We ran r2SCAN+rVV10 on Sr4Bi2Sb [I-42d] and found that its intraband plasma frequency is 1.72 eV, its √⟨v_F²⟩ is 2.21 ×10⁵ m/s, its ρ·λ is 41.7 ×10⁻¹⁶ Ω m², its minimum plasma frequency is 1.67 eV, its maximum plasma energy ħω_p is 1.75 eV and its electrical resistivity times electron mean free path (ρ·λ) for transport along the best axis is 40.3 ×10⁻¹⁶ Ω m².

When Nb3SI3Cl4 [P3m1, no. 156] is calculated with r2SCAN+rVV10, the shortest Nb–S bond length is 2.39 angstrom, the shortest Nb–Cl bond length is 2.43 angstrom and the shortest Nb–I bond length is 2.86 angstrom.

We ran HSE06 + spin-orbit coupling on holes in rock-salt lutetium bismuthide and found that its absolute Seebeck coefficient S(T = 600 K) at doping level N = 1e+18 cm⁻³ is -14 uV/K, its absolute Seebeck coefficient S(T = 600 K) at doping level N = 1e+19 cm⁻³ is -14 uV/K, its absolute Seebeck coefficient S(T = 600 K) at doping level N = 1e+20 cm⁻³ is -13 uV/K and its absolute Seebeck coefficient S(T = 600 K) at doping level N = 1e+21 cm⁻³ is -1 uV/K.

We ran DFT-PBEsol on Fe7Pt [Im-3m, no. 229] and found that its mean atomic volume is 11.9 Å^3/atom.

We ran DFT-r2SCAN on SrRhGa4 [Pmma, no. 51] and found that its unscreened Drude ħω_p is 4.01 eV, its smallest eigenvalue of the unscreened plasma frequency tensor is 3.31 eV, its lowest plasmon energy is 13.80 eV, its solar absorptance α_s (opaque) is 42 %, its luminous transmittance of a 10 nm thick film is 17 % and its hyperbolic bandwidth is 0.00 eV.

When LaPdCuAl5 [Imm2, no. 44] is calculated with DFT-r2SCAN, the La 5d partial density of states at the Fermi level per eV per La atom is 0.57, the La 4f partial density of states at the Fermi level per eV per La atom is 0.10, the Pd 4d partial density of states at the Fermi level per eV per Pd atom is 0.12, the Cu 3d partial density of states at the Fermi level per eV per Cu atom is 0.090 and the Al 3p partial density of states at the Fermi level per eV per Al atom is 0.24.

We ran r2SCAN+rVV10 with HSE06 band edges on F on Se's site in W3Se4S2 [P-6m2] (site 2g at 0 0 0.4, in the growth that favours it most) (remark: further charges may be stable; The perfect crystal gains by a distortion that a defect or a carrier set off in another calculation, so it is probably unstable at 0 K, and these numbers are for the undistorted form) and found that its ΔE_f(q = +1) with the Fermi energy at the VBM is 0.88 eV and its ΔE_f(q = -1) with the Fermi energy at the VBM is 3.39 eV.

We ran MACE-MPA-0+D3(BJ) (machine-learned potential) on silicon carbide (SiC) [Cmmm, no. 65] (shear strain of +4.5% between the [010] and [100] directions) (remark: doubtful: it relaxed to a cell whose proportions differ from the given one's by over 8%) and found that its strain-induced change in total energy is 0.495 meV per atom and its shear stress σ_s is 0.343 GPa.